Simulation summary

HSE06 + spin-orbit coupling run on rhombohedral Zn₃Al₂S₆ [R3], conduction electrons finished: maximum power factor divided by relaxation time at room temperature with a Seebeck coefficient magnitude of at least 100 μV/K = 2.0 ×10¹⁰ W/(m K² s), maximum power factor divided by relaxation time at 600 K with a Seebeck coefficient magnitude of at least 100 μV/K = 6.1 ×10¹⁰ W/(m K² s)
r²SCAN + spin-orbit coupling run on Pb2Sb2O7 [Ima2], electrons finished: (PF/τ)_max (300 K) = 6.9 ×10¹⁰ W/(m K² s), (PF/τ)_max (600 K) = 18 ×10¹⁰ W/(m K² s), (PF/τ)_max (900 K) = 29 ×10¹⁰ W/(m K² s)
HSE06 + spin-orbit coupling run on triclinic CuAl₃Se₅ [P1], conduction electrons finished: maximum power factor divided by relaxation time at room temperature with a Seebeck coefficient magnitude of at least 100 μV/K = 2.4 ×10¹⁰ W/(m K² s)
HSE06 + spin-orbit coupling run on chalcopyrite CuBSe₂, conduction electrons finished: (PF/τ)_max (300 K) = 10 ×10¹⁰ W/(m K² s), (PF/τ)_max (600 K) = 31 ×10¹⁰ W/(m K² s), (PF/τ)_max (900 K) = 58 ×10¹⁰ W/(m K² s)